Simulation summary

ScRhPtZn [F-43m, no. 216] by phonons alone in r2SCAN, at 300 K => electron λ_mfp (300 K, r2SCAN) 18.2 nm
Sc5S6 [C2/m, no. 12] by phonons alone in r2SCAN, at 300 K => electron λ_mfp (300 K, r2SCAN) 5.5 nm